Simulation summary

Crystal, Symmetry, Functional, Result
C₂LaRu, "Amm2, no. 38", r2SCAN, E_above_hull 44 meV atom⁻¹; cohesive energy per atom 6.61 eV atom⁻¹; total density of states (TDOS) at E_F 0.36 per eV per atom; band-structure Sommerfeld coefficient γ_band 3.40 mJ/(mol K²); ρ_calc 7.20 g/cm^3
HfTaP, Pnma, r2SCAN, E_above_hull 0.0 meV atom⁻¹; cohesive energy per atom 6.96 eV atom⁻¹; total density of states (TDOS) at E_F 0.45 per eV per atom; band-structure Sommerfeld coefficient γ_band 3.21 mJ/(mol K²); ρ_calc 13.01 g/cm^3; formation energy E_f calculated with spin–orbit coupling (SOC) -1.071 eV atom⁻¹
NY₂, "P-3m1, no. 164", r²SCAN+rVV10, E_above_hull 65 meV atom⁻¹; cohesive energy per atom 5.79 eV atom⁻¹; total density of states (TDOS) at E_F 0.42 per eV per atom; band-structure Sommerfeld coefficient γ_band 2.97 mJ/(mol K²); ρ_calc 5.07 g/cm^3
Ba₂NNiSb, "P4/mmm, no. 123", r²SCAN+rVV10, E_above_hull 89 meV atom⁻¹; cohesive energy per atom 4.19 eV atom⁻¹; total density of states (TDOS) at E_F 0.32 per eV per atom; band-structure Sommerfeld coefficient γ_band 3.80 mJ/(mol K²); ρ_calc 6.09 g/cm^3; formation energy E_f calculated with spin–orbit coupling (SOC) -0.806 eV atom⁻¹
Al₅AuPtSr, "Imm2, no. 44", r2SCAN, E_above_hull 13 meV atom⁻¹; cohesive energy per atom 4.30 eV atom⁻¹; total density of states (TDOS) at E_F 0.24 per eV per atom; band-structure Sommerfeld coefficient γ_band 4.64 mJ/(mol K²); ρ_calc 6.63 g/cm^3; formation energy E_f calculated with spin–orbit coupling (SOC) -0.706 eV atom⁻¹
MgSi, "P2₁/m, no. 11", r2SCAN, E_above_hull 133 meV atom⁻¹; cohesive energy per atom 3.21 eV atom⁻¹; total density of states (TDOS) at E_F 0.19 per eV per atom; band-structure Sommerfeld coefficient γ_band 0.92 mJ/(mol K²); ρ_calc 2.28 g/cm^3
AsLa₈Sb₄Se₃, "R-3m, no. 166", r²SCAN+rVV10, E_above_hull 12 meV atom⁻¹; cohesive energy per atom 5.37 eV atom⁻¹; total density of states (TDOS) at E_F 0.40 per eV per atom; band-structure Sommerfeld coefficient γ_band 15.0 mJ/(mol K²); ρ_calc 6.28 g/cm^3; formation energy E_f calculated with spin–orbit coupling (SOC) -1.857 eV atom⁻¹
Ca3Au2Pb3, P-62m, r2SCAN, E_above_hull 3 meV atom⁻¹; cohesive energy per atom 3.36 eV atom⁻¹; total density of states (TDOS) at E_F 0.46 per eV per atom; band-structure Sommerfeld coefficient γ_band 8.64 mJ/(mol K²); ρ_calc 8.88 g/cm^3; formation energy E_f calculated with spin–orbit coupling (SOC) -0.678 eV atom⁻¹
GdMnON, P4/nmm, r2SCAN, E_above_hull 132 meV atom⁻¹; cohesive energy per atom 5.68 eV atom⁻¹; total density of states (TDOS) at E_F 0.11 per eV per atom; band-structure Sommerfeld coefficient γ_band 1.04 mJ/(mol K²); ρ_calc 6.78 g/cm^3
ScRuB4, Cmmm, r2SCAN, E_above_hull 31 meV atom⁻¹; cohesive energy per atom 6.52 eV atom⁻¹; total density of states (TDOS) at E_F 0.19 per eV per atom; band-structure Sommerfeld coefficient γ_band 2.70 mJ/(mol K²); ρ_calc 5.56 g/cm^3
Cr₂O₆Y, "P-31m, no. 162", r²SCAN+U, E_above_hull 102 meV atom⁻¹; total density of states (TDOS) at E_F 0.28 per eV per atom; band-structure Sommerfeld coefficient γ_band 6.03 mJ/(mol K²); ρ_calc 4.72 g/cm^3
HfN₄Ti₄, "I4/m, no. 87", r2SCAN, E_above_hull 47 meV atom⁻¹; cohesive energy per atom 6.68 eV atom⁻¹; total density of states (TDOS) at E_F 0.48 per eV per atom; band-structure Sommerfeld coefficient γ_band 10.17 mJ/(mol K²); ρ_calc 7.18 g/cm^3; formation energy E_f calculated with spin–orbit coupling (SOC) -1.765 eV atom⁻¹
Ca4Ti4O11, P1, r2SCAN, E_above_hull 56 meV atom⁻¹; cohesive energy per atom 6.37 eV atom⁻¹; total density of states (TDOS) at E_F 0.22 per eV per atom; band-structure Sommerfeld coefficient γ_band 9.9 mJ/(mol K²); ρ_calc 3.89 g/cm^3
Au₂Cu₃Pd, "Cmmm, no. 65", r2SCAN, E_above_hull 12 meV atom⁻¹; cohesive energy per atom 3.87 eV atom⁻¹; total density of states (TDOS) at E_F 0.25 per eV per atom; band-structure Sommerfeld coefficient γ_band 3.48 mJ/(mol K²); ρ_calc 13.61 g/cm^3; formation energy E_f calculated with spin–orbit coupling (SOC) -0.113 eV atom⁻¹
Ca2RhGa, R3m, r²SCAN+rVV10, E_above_hull 62 meV atom⁻¹; cohesive energy per atom 3.83 eV atom⁻¹; total density of states (TDOS) at E_F 0.65 per eV per atom; band-structure Sommerfeld coefficient γ_band 6.12 mJ/(mol K²); ρ_calc 3.74 g/cm^3
Ir₄SrY, "F-43m, no. 216", r2SCAN, E_above_hull 40 meV atom⁻¹; cohesive energy per atom 6.32 eV atom⁻¹; total density of states (TDOS) at E_F 0.96 per eV per atom; band-structure Sommerfeld coefficient γ_band 13.56 mJ/(mol K²); ρ_calc 14.23 g/cm^3; formation energy E_f calculated with spin–orbit coupling (SOC) -0.589 eV atom⁻¹